Computed values

r2SCAN predicts that Ba5Zn (C2/m) has a total magnetic moment per formula unit of 0.5 μB.
LDA gives TaRuFe2 (P4/mmm) (remark: another spin order may be lower) a net magnetic moment of 1.67 μB per formula unit.
rev-vdW-DF2 predicts that Mn3Pt12Cu (P4/mmm) (remark: another spin order may be lower) has a magnetic moment of 12.64 μB per formula unit.
r²SCAN+rVV10 predicts that NaCd2In6 (P4_2/mnm) has a magnetic moment of 0.00 μB per formula unit.
r2SCAN predicts that Mn2Rh6B (Fm-3m) has a net moment per formula unit of 0.00 μB.
r2SCAN predicts that AgIn5S8 (F-43m) has a net moment per formula unit of 0.00 μB.
r2SCAN predicts that UIr2 (Fd-3m) has a total magnetic moment of 2.09 μB/formula unit.
r2SCAN predicts that KLa2Pt3As3 (P-6m2) has a net magnetic moment of 0.00 μB per formula unit.
r²SCAN+rVV10 predicts that K2NpGeTe4 (P2/m) has a net moment of 0.00 μB per formula unit.
PBE predicts that Li4Fe2O7(O2) (P1) has a total spin moment of 0.00 μB per formula unit.
PBE+D3(BJ) gives VW2MoS8 (P3m1) (remark: another spin order may be lower) a magnetic moment per formula unit of 0.80 μB.
optB86b-vdW predicts that SnTe5 (P2/m) has a magnetic moment of 0.00 μB per formula unit.
HSE06 gives CaCd7O8 (P-6m2) a net moment of 0.00 μB/formula unit.
HSE06 predicts that Tl2VF6 (Fm-3m) (remark: another spin order may be lower) has a net magnetic moment of 1.00 μB/formula unit.
HSE06 predicts that Sr2OTe (I-42d) has a net moment per formula unit of 0.00 μB.
PBE predicts that LiI (Pnma) has a magnetic moment per formula unit of 0.00 μB.